First-principles data

crystal; symmetry; case; method; remark; result
Cd₃HgSe₆Zn₂; No. 156; +1.5% (0001) biaxial strain, out-of-plane dimension fixed; GGA-PBE; -; "total energy per atom referenced to zero strain 3.625 meV per atom; mean in-plane normal stress in the tension-positive convention 1.474 GPa"
ordered Mg₀.₅Zn₀.₅O; No. 187; -1% biaxial strain parallel to (0001); CHGNet 0.3.0 (machine-learned potential); -; "total energy per atom referenced to zero strain 1.667 meV per atom; mean in-plane normal stress in the tension-positive convention -2.314 GPa"
B3 beryllium telluride; -; +3.6% (110) biaxial strain, out-of-plane dimension fixed; PBE+D4; -; "total energy per atom referenced to zero strain 25.36 meV per atom; mean in-plane normal stress in the tension-positive convention 4.803 GPa"
rock-salt MgS; Fm-3m; +1.5% uniaxial strain along [110]; r2SCAN meta-GGA; -; "total energy per atom referenced to zero strain 1.689 meV per atom; tension-positive uniaxial stress 2.041 GPa"
SiC (silicon carbide); No. 156; shear strain of +3.38% between the [0001] and [1-100] directions; MACE-MPA-0 (machine-learned potential); -; "total energy per atom referenced to zero strain 5.141 meV per atom; shearing stress 4.625 GPa"
Cu₅Pt; No. 12; +1% uniaxial deformation along [001], cell otherwise fixed; MEAM (force field); -; "total energy per atom referenced to zero strain 0.846 meV per atom; tension-positive uniaxial stress 2.117 GPa"
cubic boron phosphide; -; -3% uniaxial deformation along [111]; revPBE; -; "total energy per atom referenced to zero strain 13.88 meV per atom; tension-positive uniaxial stress -12.79 GPa"
CaF₂ (calcium fluoride); No. 225; +4.5% biaxial strain parallel to (001); DFT-LDA; -; "total energy per atom referenced to zero strain 30.64 meV per atom; mean in-plane normal stress in the tension-positive convention 8.002 GPa"
GaGeTa₃V₃; No. 146; -1.5% biaxial strain parallel to (10-10); PET-MAD-S 1.6 (machine-learned potential); -; "total energy per atom referenced to zero strain 5.629 meV per atom; mean in-plane normal stress in the tension-positive convention -4.027 GPa"
ordered Ga₀.₅Al₀.₅N; No. 123; -2% uniaxial deformation along [001]; optB88-vdW; -; "total energy per atom referenced to zero strain 3.141 meV per atom; tension-positive uniaxial stress -5.617 GPa"
ordered Cd₀.₅Mg₀.₅SnO₃; No. 146; +2.4% (11-20) biaxial strain, out-of-plane dimension fixed; MACE-MPA-0 (machine-learned potential); -; "total energy per atom referenced to zero strain 12.39 meV per atom; mean in-plane normal stress in the tension-positive convention 6.247 GPa"
LaAuGe; P63mc; +1.5% biaxial strain in the (0001) plane; r2SCAN meta-GGA; -; "total energy per atom referenced to zero strain 5.192 meV per atom; mean in-plane normal stress in the tension-positive convention 2.417 GPa"
InAl2PAs2; P3m1; -2.25% uniaxial strain along [1-100]; GGA-PBEsol; -; "total energy per atom referenced to zero strain 3.642 meV per atom; tension-positive uniaxial stress -2.148 GPa"
hexagonal gallium(III) nitride; -; +2.4% uniaxial deformation along [1-100], cell otherwise fixed; PET-OMAD-S (machine-learned potential); -; "total energy per atom referenced to zero strain 6.395 meV per atom; tension-positive uniaxial stress 7.434 GPa"
ordered Ge₀.₂₅Si₀.₇₅; No. 115; shear strain of +4.5% between the [110] and [001] directions; GGA-PBEsol; -; "total energy per atom referenced to zero strain 9.191 meV per atom; shearing stress 3.091 GPa"
C (carbon); No. 227; -0.8% biaxial strain parallel to (001); GFN1-xTB (tight binding); -; "total energy per atom referenced to zero strain 2.718 meV per atom; mean in-plane normal stress in the tension-positive convention -9.887 GPa"
antifluorite potassium sulphide; -; +3% uniaxial deformation along [111]; PET-OMat-S (machine-learned potential); -; "total energy per atom referenced to zero strain 1.891 meV per atom; tension-positive uniaxial stress 0.586 GPa"
N₅Ta₄; No. 87; +2% (110) biaxial strain, out-of-plane dimension fixed; SevenNet-l3i5 (machine-learned potential); -; "total energy per atom referenced to zero strain 19.21 meV per atom; mean in-plane normal stress in the tension-positive convention 12.83 GPa"
AlBP₂; No. 115; -2.25% (110) biaxial strain, out-of-plane dimension fixed; GGA-PBE; -; "total energy per atom referenced to zero strain 14.40 meV per atom; mean in-plane normal stress in the tension-positive convention -6.633 GPa"
cubic boron nitride; -; +1% biaxial strain parallel to (001); SevenNet-l3i5 (machine-learned potential); -; "total energy per atom referenced to zero strain 2.601 meV per atom; mean in-plane normal stress in the tension-positive convention 6.961 GPa"
SiGe; P-6m2; +2.4% biaxial strain in the (0001) plane; GFN1-xTB (tight binding); -; "total energy per atom referenced to zero strain 12.68 meV per atom; mean in-plane normal stress in the tension-positive convention 3.472 GPa"
zinc-blende ZnSe; No. 216; -0.8% biaxial strain parallel to (001); SevenNet-0 (machine-learned potential); -; "total energy per atom referenced to zero strain 0.572 meV per atom; mean in-plane normal stress in the tension-positive convention -0.487 GPa"
GaIn₂N₃; No. 164; +3% (0001) biaxial strain, out-of-plane dimension fixed; GGA-PBEsol; doubtful; total energy per atom referenced to zero strain 27.09 meV per atom
chalcopyrite zinc germanium arsenide; -; -2% uniaxial deformation along [001]; CHGNet 0.3.0 (machine-learned potential); -; "total energy per atom referenced to zero strain 0.431 meV per atom; tension-positive uniaxial stress -0.247 GPa"